DFT results

compound & symmetry & functional & result \\
\hline
Li$_{6}$SiMoO$_{8}$ & #6 & PET-OMAD-S (machine-learned potential) & volume of the unit cell (16 atoms) 168.1 Å³ \\
ScCu$_{2}$In & #194 & r2SCAN & volume of the unit cell 134.2 Å³; number of atoms in the cell 8 \\
CsCl-type MgY & - & HSE06 & volume of the unit cell (2 atoms) 55.45 Å³ \\
Ge$_{3}$Cl$_{8}$ & #14 & rev-vdW-DF2 & volume of the unit cell (22 atoms) 534.7 Å³ \\